{"compound": "δ-germanium disulphide", "system": "As on the Ge site", "method": "r2SCAN+rVV10 with HSE06 band edges", "number of unpaired electrons per defect of charge +1": 0.00, "number of unpaired electrons per defect of charge 0": 1, "number of unpaired electrons per defect of charge -1": 0.00}